DFT results

Crystal  Symmetry  Theory  Result
AuAg2In  I4/mmm  DFT (PBEsol)  orientation-averaged ρλ product 9.914 10⁻¹⁶ Ω m²; basal-plane ρλ 9.206 10⁻¹⁶ Ω m²; bulk resistivity × MFP, c direction 11.72 10⁻¹⁶ Ω m²; Poisson's ratio (Voigt–Reuss–Hill average) 0.393
Cu1 Pd1 V2  P4/mmm  DFT (PBEsol)  orientation-averaged ρλ product 7.505 10⁻¹⁶ Ω m²; basal-plane ρλ 6.165 10⁻¹⁶ Ω m²; bulk resistivity × MFP, c direction 13.27 10⁻¹⁶ Ω m²; Poisson's ratio (Voigt–Reuss–Hill average) 0.312; polycrystalline longitudinal elastic wave velocity vl 6.082 km/s; transverse elastic wave velocity in the polycrystal 3.181 km/s
LaRhP  P-6m2  DFT (PBEsol)  orientation-averaged ρλ product 12.96 10⁻¹⁶ Ω m²; basal-plane ρλ 9.737 10⁻¹⁶ Ω m²; bulk resistivity × MFP, c direction 38.31 10⁻¹⁶ Ω m²; Poisson's ratio (Voigt–Reuss–Hill average) 0.367; polycrystalline longitudinal elastic wave velocity vl 4.809 km/s; transverse elastic wave velocity in the polycrystal 2.206 km/s
Cu1 Hf1 Sc2  P4/mmm  DFT (PBEsol)  orientation-averaged ρλ product 11.96 10⁻¹⁶ Ω m²; basal-plane ρλ 10.34 10⁻¹⁶ Ω m²; bulk resistivity × MFP, c direction 17.44 10⁻¹⁶ Ω m²; Poisson's ratio (Voigt–Reuss–Hill average) 0.283; polycrystalline longitudinal elastic wave velocity vl 4.513 km/s; transverse elastic wave velocity in the polycrystal 2.481 km/s